Computed values

* NaCu₂TaSe₄ in P4̄2m: r2SCAN+rVV10 hole mass (in the ab plane) 0.55 m_e
* C₁₀H₉N₃O₂S₂ in P1̄: DFT-HSE06 calculated band gap 2.30 eV
* AgC₃O₅N₅ in P2₁/c: DFT-r2SCAN electron density of states mass 13 m_e, effective density of conduction states at 300 K 1.1e+21 per cm³, distance to the next conduction band 0.00 eV, hole mass 22 m_e, hole density of states mass 19 m_e, effective density of valence states at 300 K 2.1e+21 per cm³
* Ba₂AsTe₅ in Cm: r2SCAN+rVV10 quadrupole coupling size (As) 68.2 MHz, highest NQR line (As) 34.1 MHz
* Mg3NiPd2 in P4/mmm: DFT-r2SCAN formation energy -0.50 eV/atom
* TiTaW₄ in Cmmm: DFT-r2SCAN permittivity at 633 nm (ε1) 0.02, permittivity at 633 nm (ε2) 25
* ZnIn2SnSb4 in I-42m: DFT-HSE06 least vertical distance from the electrons' band to the next, near its edge, in HSE06, up to 5 eV 1.17 eV
* Y6C2O3N in C2/m: DFT-r2SCAN volume 14.9 Å³/atom
* MoSi2-type Ti2Zn in I4/mmm: DFT-r2SCAN field gradient Vzz (Ti) 0.82 ×10²¹ V/m², field gradient's asymmetry (Ti) 0.00, quadrupole coupling size (Ti) 4.89 MHz, highest NQR line (Ti) 1.05 MHz, field gradient Vzz (Zn) -1.36 ×10²¹ V/m², field gradient's asymmetry (Zn) 0.00
* Ti₃Mn₅P₄ in Pm: DFT-r2SCAN plasma frequency 2.01 eV, rms Fermi velocity 1.98 ×10⁵ m/s, resistivity times mean free path 26.0 ×10⁻¹⁶ Ω m², lowest plasma frequency 1.77 eV, highest plasma frequency 2.33 eV, resistivity times mean free path along best axis 19.8 ×10⁻¹⁶ Ω m²
* ScNiIrSi₃ in I4/mmm: DFT-r2SCAN quadrupole coupling size (Ni) 14.1 MHz, highest NQR line (Ni) 7.06 MHz
* SmMgPt in P6̄2m: DFT-r2SCAN bulk modulus 87 GPa
* CaZnAs in C2/m: DFT-r2SCAN energy above hull 80 meV/atom, cohesive energy 3.04 eV/atom, density 4.41 g/cm³
* Y₄Rh₃Au in P4/mmm: DFT-r2SCAN unscreened plasma energy of free electrons 4.86 eV, lowest plasmon 11.39 eV, plasmonic quality −ε1/ε2 at 633 nm 0.74, sunlight absorbed by an opaque piece 39 %, daylight through a 10 nm film 51 %, width of hyperbolic range 0.00 eV
* Na₂CS₃ in C2/c: DFT-r2SCAN highest phonon frequency 937 cm-1, highest longitudinal phonon frequency at gamma 936 cm-1, mean phonon frequency 275 cm-1, Debye temperature of the mean phonon frequency 527 K, widest phonon gap 371 cm-1, zero point energy 51.1 meV/atom
* Pd₁₅PtCu₄ in P4/mmm: DFT-r2SCAN mean Bader charge (Pd) -0.07 e, mean Bader charge (Pt) -0.21 e, mean Bader charge (Cu) 0.31 e
* CdZn₃Se₄ in Pmm2: DFT-r2SCAN (remark: without LO-TO splitting) highest zone-center phonon 222 cm-1
* SrMgP₃O₂N₅ in P2₁/c, O-site C (C_{O}), 4e (0.21, 0.09, 0.13): DFT-HSE06 transition level above valence band (+2/+1) 1.16 eV, transition level below conduction band (+2/+1) 4.45 eV, transition level above valence band (-1/-2) 3.38 eV, transition level below conduction band (-1/-2) 2.24 eV
* RbCrSe₂O₈ in P3̄: DFT-r2SCAN largest spin moment on one atom 2.832 μB
* VMoRhIr in Pmmm: DFT-r2SCAN shear modulus 141 GPa, Young's modulus 364 GPa, Poisson ratio 0.29, density 13 g/cm³, hydrostatic bulk modulus 292 GPa, universal anisotropy index 0.97
* TaFe₄Al in F4̄3m: DFT-r2SCAN states at the Fermi level per eV per atom of its element (Ta 5d) 0.32, states at the Fermi level per eV per atom of its element (Fe 3d) 0.55, states at the Fermi level per eV per atom of its element (Al 3p) 0.21
* Rb₂NaNpO₄ in P2/m: DFT-r2SCAN effective density of valence states at 300 K 1.3e+21 per cm³, distance to the next valence band of its spin 0.48 eV, distance to the valence top of the other spin 1.71 eV
* glassy Zn₀.₄₁Sn₀.₃₂Ga₀.₂₇O₁.₄₆: r2SCAN+rVV10 (remark: a learned potential made the glass) harmonic heat capacity (100 K) 0.193 J/(g K), harmonic heat capacity (150 K) 0.282 J/(g K), harmonic heat capacity (200 K) 0.351 J/(g K), harmonic heat capacity (250 K) 0.402 J/(g K), harmonic heat capacity (300 K) 0.440 J/(g K), harmonic heat capacity (400 K) 0.487 J/(g K)
* Cs₃Na₂YF₉ in P3̄m1: DFT-r2SCAN magnetisation 0.042 T, spin polarisation at Fermi level -100 %
* Ag₂CdSiTe₃Se in Cm: r2SCAN + SOC (remark: The undoped crystal's own electrons and holes change the coefficient by 10 μV/K or more up to 10¹⁸ per cm³ at 600 K and up to 10¹⁹ at 900 K, and the second set's often at heavier doping and lower temperature too. Those values hang on the gap, and on giving electrons and holes the same relaxation time. r2SCAN usually makes a gap too narrow. HSE06 gives these bands a gap of 1.01 eV) undoped conductivity over relaxation time (third, 300 K) 7.3e-06 ×10¹⁸ per Ω m s, undoped conductivity over relaxation time (third, 600 K) 0.0083 ×10¹⁸ per Ω m s, undoped conductivity over relaxation time (third, 900 K) 0.11 ×10¹⁸ per Ω m s
* Sr₃CaRh in C222₁: r2SCAN+rVV10 bulk modulus 18 GPa
* Ca₃GaN₃ in P6₃/m, 300 K: DFT-r2SCAN median free path (heat carriers) 51 nm, median speed (heat carriers) 3.9 km/s, median lifetime (heat carriers) 13 ps
* NaSr₃Be₃(BO₃)₃F₄ in R3m: DFT-r2SCAN formation energy -3.17 eV/atom
* GaAl₃BP₅ in R3m, +1% (101̄0) biaxial strain: PET-MAD-S 1.6 (machine-learned potential) energy relative to the unstrained cell 2.395 meV/atom, mean in-plane stress, positive in tension 1.954 GPa
* monolayer SrFI stacked on monolayer ZrSe₂: r2SCAN+rVV10 binding energy 10.7 meV/Å², spacing 3.62 Å, interface dipole -0.110 eV
* ScSnSbO₆ in P4₂nm, temperature: 300: DFT-r2SCAN lattice thermal conductivity in its best direction at 300 K by the Boltzmann equation in r2SCAN 29.06 W/(m K), mean lattice thermal conductivity with one isotope of each element at 300 K by the Boltzmann equation in r2SCAN 26.31 W/(m K), share of the heat-carrying phonons' scattering that is by four-phonon collisions at 300 K by the Boltzmann equation in r2SCAN 2.6 %, free path beyond which half of the heat is carried at 300 K by the Boltzmann equation in r2SCAN 107.1 nm, lattice thermal conductivity along a at 300 K by the Boltzmann equation in r2SCAN 23.97 W/(m K), lattice thermal conductivity along b at 300 K by the Boltzmann equation in r2SCAN 23.97 W/(m K)
* Sc₃NiPt₂ in P4/mmm: DFT-r2SCAN calculated band gap 0.00 eV